DFT results

Crystal & Space group & Theory & Quasiparticle weight at valence top & Quasiparticle weight at conduction bottom \\
\hline
CuHg$_{2}$GaS$_{4}$ & I$\bar{4}$, #82 & GW (G0W0@HSE06) & 0.74 & 0.79 \\
half-Heusler yttrium platinum antimonide & - & GW (G0W0@r2SCAN) & 0.77 & 0.77 \\